DFT results

At the r2SCAN+SOC level, AsSc₂Te in R3̄m, No. 166 shows a unit-cell volume (hexagonal axes, Z = 3) of 275.1 Å³.
According to r2SCAN meta-GGA, Ca2TiSnO6 in R3 has a unit-cell volume (hexagonal axes) of 382.5 Å³, a number of formula units Z of 3 and a volume per atom of 12.75 Å³.
According to DFT (PBEsol), RbSe₂ in I4/mmm, No. 139 has a unit-cell volume (Z = 2) of 195.5 Å³ and a volume per atom of 32.58 Å³.
According to r2SCAN meta-GGA, CsGaH₆LiRb in P3m1, No. 156 has a unit-cell volume of 153.7 Å³ and a number of atoms in the cell of 10.
According to r2SCAN+rVV10, MoPtS₃Se in Pm, No. 6 has a unit-cell volume of 123.5 Å³ and a number of atoms in the cell of 6.
At the DFT (PBEsol) level, Ti6C5O in P4/mmm shows a unit-cell volume (Z = 1) of 118.0 Å³ and a volume per atom of 9.830 Å³.
According to DFT-LDA, Bi₂SeTe₂ in R3̄m, No. 166 has a unit-cell volume (hexagonal axes) of 470.0 Å³, a number of formula units Z of 3 and a volume per atom of 31.34 Å³.
At the r2SCAN+rVV10 level, Si₂SrZn in Cmcm, No. 63 shows a unit-cell volume (16 atoms) of 322.9 Å³.
At the GAM level, AlMg₂Si₂ in Immm, No. 71 (remark: doubtful: it relaxed to a cell whose proportions differ from the given one's by over 8%) shows a unit-cell volume (10 atoms) of 161.1 Å³.
At the r2SCAN meta-GGA level, OY in R3̄m, No. 166 shows a unit-cell volume (hexagonal axes, Z = 6) of 216.8 Å³.
At the DFT (PBEsol) level, Ba₂NiO₆Sb in Fm3̄m, No. 225 shows a unit-cell volume of 508.9 Å³ and a number of formula units Z of 4.
According to r2SCAN+D4, AlCdS₂ in C2/m, No. 12 has a unit-cell volume (16 atoms) of 391.5 Å³.